Simulation summary

Task: estimate the r²SCAN+D4 result for a v_Al^0 center in chalcopyrite silver aluminum disulfide (40-atom cell) (remark: doubtful: the moment doesn't fit the electron count, so bands are partly filled on this k-mesh).
Answer: net spin magnetic moment per cell 0.745 μ_B and maximum local spin moment 0.067 μ_B